orthorhombic Sc4Sb3Te (Cmmm), neutral B at an interstitial site, supercell of 32 atoms by r²SCAN => largest displacement magnitude among host-lattice atoms 0.332 angstrom